When Ba₂LaCu₂TaO₈ [P4/mmm] is calculated with DFT-r2SCAN, the energy above hull is 0.0 meV/atom, the cohesive energy is 5.97 eV/atom, the density is 7.41 g/cm³ and the formation energy with spin-orbit coupling is -2.653 eV/atom. We ran r2SCAN+rVV10 on C₁₈H₃₂N₄O₄ [P1̄] and found that its energy above hull is 81 meV/atom, its cohesive energy is 4.52 eV/atom and its density is 1.26 g/cm³. When LiTlHfCl₆ [P3̄1c] is calculated with r2SCAN+rVV10, the energy above hull is 35 meV/atom, the cohesive energy is 4.03 eV/atom, the density is 3.99 g/cm³ and the formation energy with spin-orbit coupling is -1.951 eV/atom. When CsNa₂CuS₂ [I4/mmm] is calculated with r2SCAN+rVV10, the energy above hull is 10 meV/atom, the cohesive energy is 3.29 eV/atom and the density is 3.12 g/cm³. We ran r2SCAN+rVV10 on Na₂ScBr₅ [Cmcm] and found that its energy above hull is 79 meV/atom, its cohesive energy is 3.53 eV/atom and its density is 3.20 g/cm³. We ran r2SCAN+U+rVV10 on V₂AtBr₅ [C2] and found that its energy above hull is 85 meV/atom, its density is 4.86 g/cm³ and its formation energy with spin-orbit coupling is -0.876 eV/atom. When C₇H₁₀NO₅P [P1̄] is calculated with r2SCAN+rVV10, the energy above hull is 163 meV/atom, the cohesive energy is 4.81 eV/atom and the density is 1.73 g/cm³. When RbIn2TaCl8 [P2/m] is calculated with r2SCAN+rVV10, the energy above hull is 88 meV/atom, the cohesive energy is 3.60 eV/atom, the density is 3.54 g/cm³ and the formation energy with spin-orbit coupling is -1.521 eV/atom. When Mg4SnGe [R-3m] is calculated with DFT-r2SCAN, the energy above hull is 18 meV/atom, the cohesive energy is 2.62 eV/atom, the density is 3.38 g/cm³ and the formation energy with spin-orbit coupling is -0.289 eV/atom. We ran DFT-r2SCAN on AgPO₃ (silver metaphosphate) [P2₁/c] and found that its energy above hull is 0.0 meV/atom, its cohesive energy is 4.66 eV/atom and its density is 4.72 g/cm³. We ran DFT-r2SCAN on Na₃CuH₄ [Pmn2₁] and found that its energy above hull is 40 meV/atom, its cohesive energy is 2.26 eV/atom and its density is 2.10 g/cm³. We ran r2SCAN+rVV10 on HgAsS₂ [C2] and found that its energy above hull is 47 meV/atom, its cohesive energy is 2.64 eV/atom, its density is 5.79 g/cm³ and its formation energy with spin-orbit coupling is -0.158 eV/atom. We ran DFT-r2SCAN on Li₃Mg₂NpO₆ [C2/m] and found that its energy above hull is 67 meV/atom, its cohesive energy is 5.20 eV/atom, its density is 5.43 g/cm³ and its formation energy with spin-orbit coupling is -2.751 eV/atom. When double perovskite Sr₂CrTaO₆ is calculated with r2SCAN+U, the energy above hull is 0.0 meV/atom, the density is 6.80 g/cm³ and the formation energy with spin-orbit coupling is -3.207 eV/atom. When Sr₂MnSnSe₅ [Cmc2₁] is calculated with r2SCAN+rVV10, the energy above hull is 43 meV/atom, the cohesive energy is 4.08 eV/atom, the density is 5.17 g/cm³ and the formation energy with spin-orbit coupling is -1.371 eV/atom. When (H₃O)₂SnCl₆·8H₂O [P2₁/c] is calculated with r2SCAN+rVV10, the energy above hull is 0.0 meV/atom, the cohesive energy is 3.43 eV/atom, the density is 1.99 g/cm³ and the formation energy with spin-orbit coupling is -1.093 eV/atom.